Calculated properties

Formula, Symmetry, Case, Method, Remark, Result
HfZrCS, R3m, "neutral C vacancy, 28-atom host supercell", HSE06, -, D(E) averaged from about 0.4 eV below to about 0.4 eV above E_F 0.272 states/eV per atom
Zr6Ga2CN, Amm2, 2:2 superlattice, mTASK, -, D(E) averaged from about 0.4 eV below to about 0.4 eV above E_F 0.504 states/eV per atom
Ti3Rh5Al4, Pmm2, keeping the Ti3Co5Al4 lattice, PBEsol, -, D(E) averaged from about 0.4 eV below to about 0.4 eV above E_F 0.546 states/eV per atom
W3TaSe8, P-6m2, -, rev-vdW-DF2, -, D(E) averaged from about 0.4 eV below to about 0.4 eV above E_F 0.227 states/eV per atom
NbSi, Amm2, -, r2SCAN, -, D(E) averaged from about 0.4 eV below to about 0.4 eV above E_F 0.437 states/eV per atom; energy difference ΔE with respect to the Cmmm phase -11.83 meV atom⁻¹
CoNiAlSi2, P2/m, 1:1 superlattice, HSE06, -, D(E) averaged from about 0.4 eV below to about 0.4 eV above E_F 0.177 states/eV per atom
Pt3AuPd2Cu6, I4mm, -, r2SCAN, "doubtful: the average over energy may be far from the value at the Fermi level itself, and can even change the other way", D(E) averaged from about 0.4 eV below to about 0.4 eV above E_F 0.709 states/eV per atom
Ta2IrAl3, P63/mmc, at 4 gigapascals, WC, -, D(E) averaged from about 0.4 eV below to about 0.4 eV above E_F 0.514 states/eV per atom
CaNbO3, R3c, "substitutional Fe on the Ca site, substitution level 1/6", PBEsol, -, D(E) averaged from about 0.4 eV below to about 0.4 eV above E_F 0.357 states/eV per atom; spin polarization near the Fermi level -10.80 %; highest spin moment of any atom 2.848 Bohr magnetons
In5Te6, C2/m, "(010) biaxial strain, ε = -4.5%", LDA, -, D(E) averaged from about 0.4 eV below to about 0.4 eV above E_F 0.300 states/eV per atom
WTiSe3Te, P-3m1, -, r²SCAN+rVV10, -, D(E) averaged from about 0.4 eV below to about 0.4 eV above E_F 0.277 states/eV per atom
HfTiW4, F-43m, -, LDA, -, D(E) averaged from about 0.4 eV below to about 0.4 eV above E_F 0.500 states/eV per atom
IrNi, Pmmn, -, TM, -, D(E) averaged from about 0.4 eV below to about 0.4 eV above E_F 1.438 states/eV per atom
CrCo2Ga, P4/mmm, "neutral Cr vacancy, 32-atom host supercell", r2SCAN, -, D(E) averaged from about 0.4 eV below to about 0.4 eV above E_F 0.861 states/eV per atom
Ta4WRu3, I4/mmm, "Nb substituting for Ta, 1 in 16", HISS, -, D(E) averaged from about 0.4 eV below to about 0.4 eV above E_F 0.467 states/eV per atom
TaMoSSe3, P3m1, "neutral Ta interstitial, 48-atom cell", optB88-vdW, -, D(E) averaged from about 0.4 eV below to about 0.4 eV above E_F 0.341 states/eV per atom
B2 NiMn, Pm-3m, "Bi substituting for Ni, 25% Bi", PBEsol, doubtful, D(E) averaged from about 0.4 eV below to about 0.4 eV above E_F 0.994 states/eV per atom; spin polarization near the Fermi level -12.31 %; net spin magnetisation per cell 7.909 Bohr magnetons; highest spin moment of any atom 3.181 Bohr magnetons
NiVO4, P2/c, -, PBEsol, -, D(E) averaged from about 0.4 eV below to about 0.4 eV above E_F 0.441 states/eV per atom; spin polarization near the Fermi level 34.23 %; highest spin moment of any atom 0.596 Bohr magnetons
Au2Ag2In3Sn5, Fmm2, -, PBEsol, -, D(E) averaged from about 0.4 eV below to about 0.4 eV above E_F 0.386 states/eV per atom; maximum zone-centre vibrational frequency of the computational cell 150.8 cm⁻¹; energy relative to the composition-weighted average of AuAgIn4 and AuAgSn4 in their P4/mmm forms -4.268 meV atom⁻¹
LaTiAlGe2, I-4m2, "neutral Ti on the Al site, 25-atom host supercell", HSEsol, -, D(E) averaged from about 0.4 eV below to about 0.4 eV above E_F 0.517 states/eV per atom
Ni5S7O, Cm, -, HSE12s, -, D(E) averaged from about 0.4 eV below to about 0.4 eV above E_F 0.253 states/eV per atom
SrPd2GeP, I4mm, "substitutional Pt on the Pd site, substitution level 1/10", rev-vdW-DF2, -, D(E) averaged from about 0.4 eV below to about 0.4 eV above E_F 0.496 states/eV per atom
Zr3TaCr8, R3m, -, r2SCAN, -, D(E) averaged from about 0.4 eV below to about 0.4 eV above E_F 0.640 states/eV per atom
CaPdAlGe, R3m, -, PBEsol, -, D(E) averaged from about 0.4 eV below to about 0.4 eV above E_F 0.452 states/eV per atom